Calculated properties

Task: estimate the r2SCAN+U result for the mercury neptunium bromide Hg₂NpBr₄ (#2).
Answer: sizes of spin moments (with spin-orbit coupling, Np) 3.66 μB and net spin moment (with spin-orbit coupling) 3.88 μB per formula unit

Q: What does DFT (PBEsol) give for Ba₂CdO₆Te (#148) (biaxially strained by +2.4% in the (0001) plane)?
A: The volume is 14.9 Å³ per atom.

Task: estimate the BLYP result for α-Na₃PS₄.
Answer: lattice constant a 7.157 Å and lattice constant c 7.308 Å
When Na3PS4 (P-421c) is measured, a = 6.952, c = 7.076 Å (tetragonal).

Q: What does r2SCAN meta-GGA give for AlNiP₄Si₂ (#121)?
A: The bulk modulus is 107 GPa.